DFT results

1. La2Sc (space group #139): vdW-DF3-opt2 unit-cell volume 189.7 Å³, number of formula units Z 2
2. wurtzite ZnO (space group P63mc): DFT-PBE unit-cell volume 49.65 Å³, number of formula units Z 2, volume per atom 12.41 Å³
3. Ga (space group #2): SG4 unit-cell volume (3 atoms) 53.28 Å³
4. Al2GaAs3 (space group #156): PBE+D4 unit-cell volume 137.2 Å³, number of formula units Z 1
5. Mg3Gd8Co (space group P63mc): PBE+U unit-cell volume (24 atoms) 693.8 Å³, volume per atom 28.91 Å³
6. Sc2InGaN4 (space group Pmm2): DFT-PBE unit-cell volume 92.33 Å³, number of formula units Z 1
7. SrBaSi (space group #216): PET-OMat-S (machine-learned potential) unit-cell volume (12 atoms) 481.7 Å³, volume per atom 40.14 Å³
8. Ge3SnSi2N8 (space group Pm): DFT-PBE unit-cell volume 176.8 Å³, number of atoms in the cell 14, volume per atom 12.63 Å³
9. Ti4PSb3 (space group #65): DFT-HSE06 unit-cell volume 314.5 Å³, number of formula units Z 2
10. ZnMo6Si (space group #200): TPSS unit-cell volume 118.3 Å³, number of atoms in the cell 8
11. NaGaZr2O6 (space group P4/mmm): DFT-PBEsol unit-cell volume (10 atoms) 135.8 Å³
12. AlPtCoTi (space group #119): DFT-r2SCAN unit-cell volume (8 atoms) 108.5 Å³, volume per atom 13.56 Å³
13. Hf3S2Te4 (space group P3m1): r2SCAN+rVV10 unit-cell volume 251.0 Å³, number of atoms in the cell 9
14. In6S7 (space group #11): r2SCAN+D4 unit-cell volume 599.3 Å³, number of formula units Z 2, volume per atom 23.05 Å³
15. Ga5InP3As3 (space group #156): DFT-PBEsol unit-cell volume (12 atoms) 266.5 Å³
16. NbCuSe3 (space group #148): DFT-r2SCAN unit-cell volume (hexagonal axes, Z = 6) 623.4 Å³
17. InTiIrO5 (space group P-1): r2SCAN+U unit-cell volume (Z = 2) 184.2 Å³, volume per atom 11.51 Å³
18. PtTe5 (space group #65): r2SCAN+rVV10 unit-cell volume 357.0 Å³, number of formula units Z 2, volume per atom 29.75 Å³
19. LiGeP (space group P3m1): DFT-r2SCAN unit-cell volume 56.90 Å³, number of atoms in the cell 3
20. HfNiCd (space group P-62m): DFT-PBE unit-cell volume 155.9 Å³, number of atoms in the cell 9
21. LiNa4I5 (space group #166): DFT-r2SCAN unit-cell volume (hexagonal axes) 967.0 Å³, number of formula units Z 3, volume per atom 32.23 Å³
22. Au3LuO6 (space group #164): DFT-r2SCAN unit-cell volume (Z = 1) 143.3 Å³
23. HfPbO3 (space group #99): MS2 unit-cell volume 69.87 Å³, number of atoms in the cell 5, volume per atom 13.97 Å³
24. SnSi5C6 (space group #156): DFT-PBEsol unit-cell volume (12 atoms) 134.5 Å³